Compound & Space group & Case & Method & Result \\
\hline
Th2RhB10 & No. 55 & - & r2SCAN & ε_2^inter(3 eV) 10; ε_2^inter(5 eV) 11 \\
Ba4SbPO & No. 107 & - & r2SCAN+rVV10 & electron effective mass in the ab plane 0.22 m_e; c-axis electron effective mass 0.97 m_e \\
Cs5LiAs2 & No. 194 & - & HSE06 & calculated minimum direct energy gap 1.15 eV; calculated E_g^SOC 0.68 eV \\
LaPdSbO6 & No. 149 & substitutional Zr impurity at the La site & DD-RSH-CAM & (+/0) defect level above the top of the valence band 2.82 eV; (+/0) defect level below the bottom of the conduction band 2.06 eV \\
CaNi4Ge2 & No. 136 & - & r2SCAN & mean Bader charge on calcium atoms 1.35 e; mean Bader charge on nickel atoms -0.20 e; mean Bader charge on germanium atoms -0.27 e \\
MnFe & No. 12 & - & PBEsol+DMFT & calculated E_g 0.00 eV \\
inverse Heusler Fe2CoSi & F-43m & - & PBEsol+DMFT & long-time d-shell moment in the paramagnet (maximum over sites) 2.433 Bohr magnetons; largest unscreened (instantaneous) d-shell local moment 2.670 Bohr magnetons \\
K2Hf(AsO4)2 & No. 147 & - & r2SCAN & electron effective mass m* 0.53 m_e \\